[PBEsol on HSE06 bands] GaN, n-type carriers: m*_DOS (all valleys, 300 K) = 0.20 m₀, 300 K effective density of states of the band = 0.23 ×10¹⁹ per cm³, modelled thermopower at 300 K for a carrier density of 1 × 10¹⁸ cm⁻³ = -260 μV K⁻¹, highest model-predicted power factor (PF) at 300 K = 22 μW/(cm K²), ε_inf = 5.20, ε_s = 9.8
[PBEsol on HSE06 bands+SOC] CaO, hole-type charge carriers: m*_DOS (all valleys, 300 K) = 2.5 m₀, 300 K effective density of states of the band = 10 ×10¹⁹ per cm³, modelled thermopower at 300 K for a carrier density of 1 × 10¹⁸ cm⁻³ = 580 μV K⁻¹, highest model-predicted power factor (PF) at 300 K = 9.0 μW/(cm K²), ε_inf = 3.40, ε_s = 16.5